r²SCAN predicts that Hf₃Zr₂Mn [Cmmm] has a mean Hf Bader volume of 20.1 Å³, a mean Zr Bader volume of 20.9 Å³ and a mean Mn Bader volume of 20.8 Å³. r²SCAN gives SrCuF₄ [I4/mcm] a total magnetic moment per atom of 0.17 μB per atom. r²SCAN predicts that La2Pt4AuAs3 [P-4m2] has an average volume per atom of 20.1 Å³ per atom. r²SCAN predicts that the (111) surface plane of Cr₃Rh [Pm-3n] (terminated by half a layer of Rh over 3 Cr) has a surface energy γ of 2.16 J m⁻².